| Crystal | Symmetry | System | experimental value | Theory | Remark | Result |
|---|---|---|---|---|---|---|
| Tl2In3Cl2Br3 | Cm | - | - | DFT-PBEsol | doubtful | electron effective mass 0.26 m_e |
| Cd3HgS2Se2 | R3m | - | - | DFT-HSE06 | - | calculated direct gap Eg,dir 0.980 eV |
| Ba5Pd4S(001) surface | P42/mmc | - | - | DFT-PBEsol | - | WF 2.15 eV |
| LiV3O8 | P21/m | - | - | r²SCAN0 | the highest polar mode's | transverse optical phonon frequency at the Γ point 1120 1/cm |
| Sr2YAgS4 | P2/m | - | - | DFT (LDA) | doubtful: it includes the strain energy of another functional's geometry | heat of formation -1.79 eV/atom |
| PbSe | Cmcm | - | PbSe (clausthalite, cubic, Fm-3m): density 8.1 g/cm³ (single crystal) | r²SCAN+rVV10 | elastically unstable | volumetric mass density 8.36 g cm⁻³ |
| HfZrMo2Ge2 | I4mm | - | - | DFT-PBEsol | - | lowest ω_opt(Γ) (< 0 if imaginary) 102.7 1/cm |
| HfRh3B | Pm-3m | valence-band holes | - | r²SCAN + spin-orbit coupling | The undoped crystal's own electrons and holes change the coefficient by 10 μV/K or more up to 10²⁰ per cm³ at 300 K, up to 10²¹ at 600 K and up to 10²¹ at 900 K, and the second set's often at heavier doping and lower temperature too. Those values, of which some even have their sign reversed, hang on the gap, and on giving electrons and holes the same relaxation time. r2SCAN usually makes a gap too narrow. HSE06 gives these bands a gap of 0.11 eV | thermopower S with 1e+18 carriers/cm³ at 600 K -12 μV/K; thermopower S with 1e+19 carriers/cm³ at 600 K -2 μV/K; thermopower S with 1e+20 carriers/cm³ at 600 K 102 μV/K; thermopower S with 1e+21 carriers/cm³ at 600 K 176 μV/K |
| Ba2OsBiO6 | R-3 | under 3 GPa pressure | - | DFT-r2SCAN | not the ground state | lowest ω_opt(Γ) (< 0 if imaginary) 38.66 1/cm |
| ordered Hf0.5Zr0.5O2 | Pc | Sr_Hf-Y_Hf associate, alloy with ordered site occupancy | - | DFT-HSE06 | - | metastable charge-state transition level (−/2−) referenced to the VBM 1.65 eV; metastable charge-state transition level (−/2−) under the CBM 3.93 eV; metastable charge-state transition level (2−/3−) referenced to the VBM 1.26 eV; metastable charge-state transition level (2−/3−) under the CBM 4.32 eV |
| BiCuSe2 | Fd-3m | - | - | r²SCAN+rVV10 | - | volumetric mass density 8.11 g cm⁻³; crystal binding energy relative to isolated atoms 3.25 eV/atom |
| Ta9As2Te16 | P1 | dopants close together | - | rev-vdW-DF2 | doubtful: it includes the strain energy of another functional's geometry | pairwise interaction energy ΔE_int (positive = repulsive) 0.059 eV |
| monoclinic ZrO2 | P21/c | N on O's site next to Sc on Zr's site | - | PBE0 | the host may rearrange around N_O–Sc_Zr(+3) | charge-state transition level (3+/2+) referenced to the VBM 1.97 eV |
| Ba2BiSbO6 | C2/m | Sm_Bi, in the growth regime where the defect forms most readily | - | r²SCAN with HSE06 band edges | - | formation energy at the VBM for charge state 0 0.08 eV; formation energy at the VBM for charge state -1 3.45 eV; formation energy at the VBM for charge state -2 5.88 eV |
| CaAgAl6 | P4/mmm | - | - | DFT-r2SCAN | - | stiffness matrix element C11 123 GPa; stiffness matrix element C12 25.0 GPa; stiffness matrix element C13 60.7 GPa; stiffness matrix element C33 120 GPa; stiffness matrix element C44 52.2 GPa; stiffness matrix element C66 31.3 GPa |
| Fm-3m TaC(100) on P6/mmm VB2(10-11) | - | - | - | r²SCAN+rVV10 | - | interface separation energy 2.02 J/m^2; smallest cross-interface atomic separation 1.61 Å; Φ(TaC) − Φ(VB2) -1.16 eV |
| Y8SiBi5 | I-4 | - | - | r²SCAN+rVV10 | - | density of electronic states at εF 0.48 per eV per atom |
| Pb4CdF10 | R-3m | - | - | r²SCAN shifted to the HSE06 gap | - | optical absorption edge at 1 μm⁻¹ (direct transitions only) 5.44 eV; calculated absorption onset energy minus bandgap 0.30 eV; optical absorption edge at 10 μm⁻¹ (direct transitions only) 6.19 eV; α at 589 nm (direct transitions only) 0.00 per μm; limiting efficiency of a 0.5-micrometre-thick solar cell based on the direct absorption spectrum 0.0 % |
| Ag3SnCl7 | Cm | - | - | DFT-HSE06 | - | calculated electronic band gap 2.34 eV |
| Y2AuTe | Cmcm | - | - | r²SCAN+rVV10 | - | R(450 nm) 28 %; R(550 nm) 34 %; R(633 nm) 43 %; R(650 nm) 44 % |
| MgHf(SO4)3 | R3c | - | - | r²SCAN+U, scaled to measurement | - | r²SCAN+U emission energy Eem of Mn²⁺ 2.13 eV |
| film of Ba3MgNb2O9(11-20) on InP(110) | - | - | - | r²SCAN+rVV10 with HSE06 band edges | - | VBO (Ba3MgNb2O9 relative to InP) -2.74 eV; CBO (Ba3MgNb2O9 relative to InP) 0.13 eV |
| AgIn6Sn2 | C2/m | - | - | DFT-r2SCAN | - | average volume of silver atoms by Bader partitioning 22.8 Å3; average volume of indium atoms by Bader partitioning 26.6 Å3; average volume of tin atoms by Bader partitioning 28.9 Å3 |
| Sc6Ir5Cu | Cmmm | - | - | DFT-r2SCAN | - | N_3d(EF) of Sc in states/(eV·Sc atom) 0.33; N_5d(EF) of Ir in states/(eV·Ir atom) 0.25; N_3d(EF) of Cu in states/(eV·Cu atom) 0.19 |
| Tl2Cu5Cm3S8 | Cm | - | - | DFT-r2SCAN | - | dNN(Cu–S) 2.25 Å; dNN(Cm–S) 2.69 Å; dNN(Tl–Cu) 3.01 Å; dNN(Tl–S) 3.09 Å |
| Ba4Y2Cu5FeO14(110) surface | Cmmm | Ba-terminated, with CuO and O beneath and, on the other side, O-terminated, with O and YFe beneath | - | DFT-r2SCAN | - | mean surface energy γ 1.19 J/m^2; mean surface stress (fxx + fyy)/2 (tension positive) 1.5 N/m |
| MgPt2In3 | Pmc21 | - | - | DFT-r2SCAN | - | zz component of the Mg electric-field-gradient tensor in its principal axis system 2.54 ×10²¹ V/m²; asymmetry parameter η of the Mg EFG tensor 0.12; absolute value of eQV_zz/h at the magnesium nucleus 12.2 MHz; highest NQR transition frequency for Mg 3.66 MHz |
| CrCoNi2 | I-4m2 | - | - | r²SCAN + spin-orbit coupling | - | Co orbital moment for magnetization along the c axis 0.075 μ_B; orbital moment per Co atom (M ∥ a) 0.062 μ_B |
| YOF(0001)/BaF2(111) stack | - | - | - | r²SCAN+rVV10 | - | interface separation energy 0.52 J/m^2; smallest cross-interface atomic separation 2.22 Å; interface dipole potential 0.68 eV |
| Ag2CuAsO4 | P1 | Sr_Ag, Wyck. 1a, frac. coords. 0.17 0.75 0.53 | - | DD-RSH-CAM | - | charge-state transition level (+/0) referenced to the VBM 1.53 eV; charge-state transition level (+/0) under the CBM 0.11 eV |
| La2Fe2Ga2C | C2/m | - | - | DFT-r2SCAN | - | average spin moment per Fe atom including induced moments 1.86 μ_B |
| PaPuGa6 | P-6m2 | - | - | DFT-r2SCAN | - | bare conduction-electron plasma energy Ep 2.68 eV; lowest principal unscreened plasma frequency 2.11 eV; first (lowest) plasmon energy 14.48 eV; −ε1/ε2 at 633 nm 0.04; solar energy absorption of an opaque layer 39 %; luminous transmittance of a 10 nm thick film 18 % |